Calculated properties

Calculations on Zr₃Co in No. 62 with r²SCAN yield an energy above the hull (EAH) of 41 meV atom⁻¹, a cohesive energy (E_coh) of 5.57 eV atom⁻¹, a density of states at the Fermi level of 1.21 per eV per atom, a γ_bare of 11.36 mJ/(mol K²) and a volumetric mass density of 6.86 g/cc. When Zr3Co (PuBr3 (BRe3) type, Cmcm) is measured, the density is 7.07 g/cm³.

With r²SCAN, we obtain for Sc₄Mo₂Ge₃C₃ in No. 15 an energy above the hull (EAH) of 0.0 meV atom⁻¹, a cohesive energy (E_coh) of 5.84 eV atom⁻¹, a density of states at the Fermi level of 0.25 per eV per atom, a γ_bare of 7.0 mJ/(mol K²) and a volumetric mass density of 5.78 g/cc.

Calculations on Ba₃Mg₄Au₄ in No. 71 with r²SCAN yield an energy above the hull (EAH) of 4 meV atom⁻¹, a cohesive energy (E_coh) of 3.04 eV atom⁻¹, a density of states at the Fermi level of 0.52 per eV per atom, a γ_bare of 13.5 mJ/(mol K²), a volumetric mass density of 7.20 g/cc and an E_form (SOC) of -0.622 eV atom⁻¹.

With r²SCAN, we obtain for MgCuSn in No. 186 an energy above the hull (EAH) of 94 meV atom⁻¹, a cohesive energy (E_coh) of 3.05 eV atom⁻¹, a density of states at the Fermi level of 0.45 per eV per atom, a γ_bare of 3.21 mJ/(mol K²), a volumetric mass density of 5.89 g/cc and an E_form (SOC) of -0.095 eV atom⁻¹.

Calculations on HfTiCSb in No. 187 with r²SCAN yield an energy above the hull (EAH) of 42 meV atom⁻¹, a cohesive energy (E_coh) of 6.09 eV atom⁻¹, a density of states at the Fermi level of 0.55 per eV per atom, a γ_bare of 5.16 mJ/(mol K²), a volumetric mass density of 9.26 g/cc and an E_form (SOC) of -0.784 eV atom⁻¹.

With r²SCAN, we obtain for CaNiH₄ in No. 63 an energy above the hull (EAH) of 0.0 meV atom⁻¹, a cohesive energy (E_coh) of 3.12 eV atom⁻¹, a density of states at the Fermi level of 0.05 per eV per atom, a γ_bare of 0.66 mJ/(mol K²) and a volumetric mass density of 3.33 g/cc.

With r²SCAN, we obtain for AgPtBr₂F₄ in No. 12 an energy above the hull (EAH) of 24 meV atom⁻¹, a cohesive energy (E_coh) of 2.93 eV atom⁻¹, a density of states at the Fermi level of 0.37 per eV per atom, a γ_bare of 6.96 mJ/(mol K²), a volumetric mass density of 6.26 g/cc and an E_form (SOC) of -1.100 eV atom⁻¹.

Calculations on Sr₃Ta₂O₇ in No. 139 with r²SCAN yield an energy above the hull (EAH) of 78 meV atom⁻¹, a cohesive energy (E_coh) of 6.53 eV atom⁻¹, a density of states at the Fermi level of 0.20 per eV per atom, a γ_bare of 5.8 mJ/(mol K²), a volumetric mass density of 7.31 g/cc and an E_form (SOC) of -3.095 eV atom⁻¹.

With r²SCAN, we obtain for BaCoRhAs2 in I-4m2 an energy above the hull (EAH) of 4 meV atom⁻¹, a cohesive energy (E_coh) of 4.37 eV atom⁻¹, a density of states at the Fermi level of 0.51 per eV per atom, a γ_bare of 6.05 mJ/(mol K²) and a volumetric mass density of 7.11 g/cc.

Calculations on MnRhSn4 in I422 with r²SCAN yield an energy above the hull (EAH) of 63 meV atom⁻¹, a cohesive energy (E_coh) of 3.78 eV atom⁻¹, a density of states at the Fermi level of 0.32 per eV per atom, a γ_bare of 4.50 mJ/(mol K²), a volumetric mass density of 8.68 g/cc and an E_form (SOC) of -0.153 eV atom⁻¹.

Calculations on Ta₃PtN in No. 11 with r²SCAN yield an energy above the hull (EAH) of 96 meV atom⁻¹, a cohesive energy (E_coh) of 7.67 eV atom⁻¹, a density of states at the Fermi level of 0.54 per eV per atom, a γ_bare of 6.35 mJ/(mol K²), a volumetric mass density of 17.12 g/cc and an E_form (SOC) of -0.802 eV atom⁻¹.

Calculations on Sr₄Ca₃Sn₃N₂ in No. 65 with r²SCAN yield an energy above the hull (EAH) of 22 meV atom⁻¹, a cohesive energy (E_coh) of 3.58 eV atom⁻¹, a density of states at the Fermi level of 0.11 per eV per atom, a γ_bare of 3.0 mJ/(mol K²), a volumetric mass density of 4.36 g/cc and an E_form (SOC) of -0.851 eV atom⁻¹.

Calculations on SrNiZn₂ in No. 63 with r²SCAN yield an energy above the hull (EAH) of 18 meV atom⁻¹, a cohesive energy (E_coh) of 2.58 eV atom⁻¹, a density of states at the Fermi level of 0.57 per eV per atom, a γ_bare of 5.36 mJ/(mol K²) and a volumetric mass density of 5.75 g/cc.

With r²SCAN, we obtain for hexagonal Ti₅Si₃ an energy above the hull (EAH) of 0.0 meV atom⁻¹, a cohesive energy (E_coh) of 5.48 eV atom⁻¹, a density of states at the Fermi level of 0.49 per eV per atom, a γ_bare of 9.20 mJ/(mol K²) and a volumetric mass density of 4.38 g/cc. Measurements on it find a density of 4.32 g/cm³ (pycnometry).

With r²SCAN, we obtain for BaRh₂GaGe in No. 107 an energy above the hull (EAH) of 10 meV atom⁻¹, a cohesive energy (E_coh) of 4.70 eV atom⁻¹, a density of states at the Fermi level of 0.34 per eV per atom, a γ_bare of 4.05 mJ/(mol K²) and a volumetric mass density of 7.63 g/cc.

Calculations on Ti4IrPd3 in P4/mmm with r²SCAN yield an energy above the hull (EAH) of 30 meV atom⁻¹, a cohesive energy (E_coh) of 5.42 eV atom⁻¹, a density of states at the Fermi level of 0.79 per eV per atom, a γ_bare of 14.96 mJ/(mol K²), a volumetric mass density of 9.51 g/cc and an E_form (SOC) of -0.646 eV atom⁻¹.

Calculations on MnRh₂TeO₈ in No. 10 with r²SCAN+U yield an energy above the hull (EAH) of 38 meV atom⁻¹, a density of states at the Fermi level of 0.32 per eV per atom, a γ_bare of 9.1 mJ/(mol K²), a volumetric mass density of 6.72 g/cc and an E_form (SOC) of -1.255 eV atom⁻¹.

Calculations on Ir₃Zn₈ in No. 12 with r²SCAN yield an energy above the hull (EAH) of 50 meV atom⁻¹, a cohesive energy (E_coh) of 3.25 eV atom⁻¹, a density of states at the Fermi level of 0.24 per eV per atom, a γ_bare of 6.1 mJ/(mol K²), a volumetric mass density of 12.2 g/cc and an E_form (SOC) of -0.224 eV atom⁻¹.

With r²SCAN, we obtain for Mn5Si3 in I4/mcm an energy above the hull (EAH) of 68 meV atom⁻¹, a cohesive energy (E_coh) of 4.08 eV atom⁻¹, a density of states at the Fermi level of 0.50 per eV per atom, a γ_bare of 9.44 mJ/(mol K²) and a volumetric mass density of 5.80 g/cc. Experiment gives Mn5Si3 (hexagonal, P63/mcm) a density of 6.02 g/cm³ (theoretical density).

With r²SCAN, we obtain for YScPdZn in No. 99 an energy above the hull (EAH) of 20 meV atom⁻¹, a cohesive energy (E_coh) of 4.07 eV atom⁻¹, a density of states at the Fermi level of 0.59 per eV per atom, a γ_bare of 5.60 mJ/(mol K²) and a volumetric mass density of 6.33 g/cc.

With r²SCAN, we obtain for Cu₂Au₅Zn₂ in No. 12 an energy above the hull (EAH) of 25 meV atom⁻¹, a cohesive energy (E_coh) of 3.21 eV atom⁻¹, a density of states at the Fermi level of 0.28 per eV per atom, a γ_bare of 5.94 mJ/(mol K²), a volumetric mass density of 14.43 g/cc and an E_form (SOC) of -0.122 eV atom⁻¹.

With r²SCAN, we obtain for CaLa2SnC in P4/mmm an energy above the hull (EAH) of 5 meV atom⁻¹, a cohesive energy (E_coh) of 4.75 eV atom⁻¹, a density of states at the Fermi level of 0.16 per eV per atom, a γ_bare of 1.85 mJ/(mol K²), a volumetric mass density of 5.44 g/cc and an E_form (SOC) of -0.592 eV atom⁻¹.

With r²SCAN, we obtain for VPt₁₂Zn₃ in No. 123 an energy above the hull (EAH) of 1 meV atom⁻¹, a cohesive energy (E_coh) of 5.26 eV atom⁻¹, a density of states at the Fermi level of 0.82 per eV per atom, a γ_bare of 30.9 mJ/(mol K²), a volumetric mass density of 18.23 g/cc and an E_form (SOC) of -0.407 eV atom⁻¹.

With r²SCAN, we obtain for NaYCu₂P₂ in No. 164 an energy above the hull (EAH) of 0.0 meV atom⁻¹, a cohesive energy (E_coh) of 4.15 eV atom⁻¹, a density of states at the Fermi level of 0.12 per eV per atom, a γ_bare of 1.68 mJ/(mol K²) and a volumetric mass density of 4.65 g/cc.

Calculations on Ag₂Au₂In in No. 12 with r²SCAN yield an energy above the hull (EAH) of 26 meV atom⁻¹, a cohesive energy (E_coh) of 3.12 eV atom⁻¹, a density of states at the Fermi level of 0.26 per eV per atom, a γ_bare of 3.10 mJ/(mol K²), a volumetric mass density of 13.26 g/cc and an E_form (SOC) of -0.125 eV atom⁻¹.

With r²SCAN, we obtain for Sr₂RhZrO₆ in No. 225 an energy above the hull (EAH) of 9 meV atom⁻¹, a cohesive energy (E_coh) of 5.90 eV atom⁻¹, a density of states at the Fermi level of 0.32 per eV per atom, a γ_bare of 7.6 mJ/(mol K²) and a volumetric mass density of 5.94 g/cc.

Calculations on Zr₆ON in No. 148 with r²SCAN yield an energy above the hull (EAH) of 0.0 meV atom⁻¹, a cohesive energy (E_coh) of 6.50 eV atom⁻¹, a density of states at the Fermi level of 0.56 per eV per atom, a γ_bare of 10.56 mJ/(mol K²) and a volumetric mass density of 6.61 g/cc.

With r²SCAN, we obtain for Y₃Rh₉Si₂Bi₃ in No. 189 an energy above the hull (EAH) of 14 meV atom⁻¹, a cohesive energy (E_coh) of 5.29 eV atom⁻¹, a density of states at the Fermi level of 0.41 per eV per atom, a γ_bare of 16.5 mJ/(mol K²), a volumetric mass density of 10.35 g/cc and an E_form (SOC) of -0.703 eV atom⁻¹.

With r²SCAN, we obtain for Eu₂Zn₂As₃ in No. 12 an energy above the hull (EAH) of 4 meV atom⁻¹, a cohesive energy (E_coh) of 3.25 eV atom⁻¹, a density of states at the Fermi level of 0.15 per eV per atom, a γ_bare of 2.52 mJ/(mol K²) and a volumetric mass density of 6.87 g/cc.

With r²SCAN, we obtain for Sc₃PdGa₂AlGe₂ in No. 38 an energy above the hull (EAH) of 15 meV atom⁻¹, a cohesive energy (E_coh) of 4.49 eV atom⁻¹, a density of states at the Fermi level of 0.37 per eV per atom, a γ_bare of 7.92 mJ/(mol K²) and a volumetric mass density of 5.86 g/cc.

With r²SCAN+rVV10, we obtain for YMg₂Sb₂ in No. 164 an energy above the hull (EAH) of 68 meV atom⁻¹, a cohesive energy (E_coh) of 3.45 eV atom⁻¹, a density of states at the Fermi level of 0.34 per eV per atom, a γ_bare of 4.05 mJ/(mol K²), a volumetric mass density of 4.72 g/cc and an E_form (SOC) of -0.739 eV atom⁻¹.

With r²SCAN, we obtain for NiRuZnAl in F-43m an energy above the hull (EAH) of 62 meV atom⁻¹, a cohesive energy (E_coh) of 4.44 eV atom⁻¹, a density of states at the Fermi level of 0.35 per eV per atom, a γ_bare of 3.32 mJ/(mol K²) and a volumetric mass density of 8.37 g/cc.